DFT results

LC-ωPBE gives orthorhombic Au2 I4 Rb1 Tl1 (I222) a unit-cell volume of 655.1 Å³, a number of formula units Z of 2 and a volume per atom of 40.94 Å³.